| Formula | Space group | Theory | Result |
|---|---|---|---|
| orthorhombic Sc2ZrO | Cmmm, no. 65 | r²SCAN+D3(BJ) | unit cell volume 138.5 Å³; number of atoms in the cell 8 |
| rhombohedral SrCuAu4Ga2 | R-3m, no. 166 | DFT (r2SCAN) | unit cell volume (hexagonal axes, Z = 3) 469.7 Å³; volume per atom 19.57 Å³ |
| cubic ordered Ta3Al0.5Ga0.5 | Pm-3, no. 200 | DFT (PBEsol) | unit cell volume 135.7 Å³; number of atoms in the cell 8 |
| tetragonal YAlN2 | P4/mmm, no. 123 | DFT (PBEsol) | unit cell volume (Z = 1) 47.70 Å³ |
| tetragonal SrMgHgN2 | I4mm, no. 107 | hybrid DFT (HSE06) | unit cell volume (Z = 2) 173.4 Å³ |
| Li2CuBr2Cl | P3m1 | r²SCAN+rVV10 | unit cell volume 266.2 Å³; number of atoms in the cell 12; volume per atom 22.18 Å³ |
| orthorhombic KNiIn4 | Cmcm, no. 63 | DFT (r2SCAN) | unit cell volume 577.9 Å³; number of atoms in the cell 24 |
| tetragonal Sr2Sc2Bi2S | I4/mmm, no. 139 | r²SCAN+rVV10 | unit cell volume 408.9 Å³; number of atoms in the cell 14; volume per atom 29.21 Å³ |
| alpha-titanium | P6_3/mmc, no. 194 | r²SCAN+rVV10 | unit cell volume (2 atoms) 34.41 Å³ |
| gamma-TaNO | - | DFT (PBEsol) | unit cell volume 322.2 Å³; number of atoms in the cell 24 |
| C15 YIr2 | Fd-3m | PBE0 | unit cell volume 424.8 Å³; number of atoms in the cell 24; volume per atom 17.70 Å³ |
| tetragonal zircon BVO | I4_1/amd, no. 141 | hybrid DFT (HSE06) | unit cell volume 342.5 Å³; number of atoms in the cell 24 |
| LiNbO2 | P63/mmc | DFT (r2SCAN) | unit cell volume (8 atoms) 76.17 Å³ |
| wurtzite gallium nitride | - | MS2 | unit cell volume 47.32 Å³; number of formula units Z 2; volume per atom 11.83 Å³ |
| tetragonal CsInCl2F2 | P4/mmm, no. 123 | r²SCAN+rVV10 | unit cell volume 150.1 Å³; number of atoms in the cell 6 |
| NaCrH4 | P21/c | DFT (r2SCAN) | unit cell volume 115.0 Å³; number of formula units Z 2; volume per atom 9.580 Å³ |